Calculations on In3GaSn2 [Cmmm] with r2SCAN yield an E above hull of 106 meV atom⁻¹, a crystal binding energy relative to isolated atoms of 2.65 eV/atom, a Fermi-level density of states of 0.44 per eV per atom, a γ_band of 6.24 mJ/(mol K²), a ρ of 6.75 g cm⁻³ and an E_form (SOC) of 0.106 eV/atom. Calculations on CrTa5 [P-3m1] with PBEsol+DMFT yield a Sommerfeld coefficient γ of 17.658 mJ/(mol K²). With r²SCAN+U, harmonic, at constant volume, we obtain for magnesium metavanadate (MgV2O6) [C2/c] a harmonic isochoric heat capacity at 298 K from r2SCAN with a Hubbard U correction of 160.2 J/(mol K). Measurements on MgV2O6 (C2/m) find a heat capacity of 39.47 cal/(mol K) (298 K). Calculations on Al4Au3PtCa2 [P-4m2] with r2SCAN yield an E above hull of 47 meV atom⁻¹, a crystal binding energy relative to isolated atoms of 4.23 eV/atom, a Fermi-level density of states of 0.44 per eV per atom, a γ_band of 10.3 mJ/(mol K²), a ρ of 8.19 g cm⁻³ and an E_form (SOC) of -0.794 eV/atom. With r2SCAN, we obtain for MgSO4 [Pnma] a C_V,m at 50 K of 12.0 J/(mol K), a C_V,m at 100 K of 37.8 J/(mol K), a C_V,m at 200 K of 72.6 J/(mol K), a C_V,m at 298 K of 94.2 J/(mol K), a C_V,m at 600 K of 127.2 J/(mol K) and a C_V,m at 1000 K of 140.4 J/(mol K). In experiments on MgSO4 (phase not stated), the heat capacity is 96.5 J/(mol K) (298 K). Calculations on the (100) surface of Ni3BaP2 [C2/m] (6.6 Å thick layer) with PBEsol+DMFT yield a Sommerfeld coefficient γ of 8.970 mJ/(mol K²). With PBEsol+DMFT, we obtain for LaMoO4 [C2/c] a Sommerfeld coefficient γ of 52.662 mJ/(mol K²). Calculations on MoTaO4 [I41md] with PBEsol+DMFT yield a Sommerfeld coefficient γ of 6.384 mJ/(mol K²). Calculations on PdNiPt8 [P4/m] (ε_biax = +0.8% in the (001) plane) with PBEsol+DMFT yield a Sommerfeld coefficient γ of 47.04 mJ/(mol K²). With r²SCAN, harmonic, we obtain for TaCu2AgS4 [P-42m] an upper-to-lower edge frequency ratio of the lowest phonon band gap (r2SCAN, 1 if no gap) of 1.08, an E_ZPE (r2SCAN) of 36.9 meV atom⁻¹ and a harmonic vibrational entropy at 298 K from r2SCAN of 263.2 J/(mol K). Calculations on RuLa2Se [P4/mmm] with PBEsol+DMFT yield a Sommerfeld coefficient γ of 6.596 mJ/(mol K²). With PBEsol+DMFT, we obtain for FeV2 [P-3m1] a Sommerfeld coefficient γ of 4.704 mJ/(mol K²).